First-principles data

La2AuZnGe2 (Pmm2) by DFT (r2SCAN) => unit cell volume (6 atoms) 142.4 Å³
hexagonal Ga6Pt8Y3 (P-6m2, no. 187) by DFT (r2SCAN) => unit cell volume 305.3 Å³, number of atoms in the cell 17, volume per atom 17.96 Å³
InAl3Ga2N6 (Cm) by DFT (PBE) => unit cell volume 284.1 Å³, number of atoms in the cell 24, volume per atom 11.84 Å³
Ta3SeI7 (P63mc) by PBE+D3(BJ) => unit cell volume (Z = 2) 660.5 Å³
Mg2ZnCdSn2O8 (Imm2) by hybrid DFT (HSE06) => unit cell volume 338.6 Å³, number of formula units Z 2
tetragonal GeLi2PbSe4 (I-42m, no. 121) by PET-OMat-S (machine-learned potential) => unit cell volume 393.2 Å³, number of formula units Z 2
orthorhombic phosphine (Ama2, no. 40) by sX-LDA => unit cell volume 194.7 Å³, number of atoms in the cell 16
orthorhombic ordered In0.5Ga0.5Se (I222, no. 23) by DFT (r2SCAN) => unit cell volume 417.8 Å³, number of atoms in the cell 16, volume per atom 26.11 Å³